formula & symmetry & system & method & rise of the phonon-limited resistivity with temperature at 300 K [% per K] \\
\hline
HfZr$_{3}$N$_{4}$ & P$\bar{3}$m1 & spin-orbit: if heavy & Ziman's formula (on r2SCAN's electron-phonon coupling, with PBEsol's spin-orbit correction) & 0.457 \\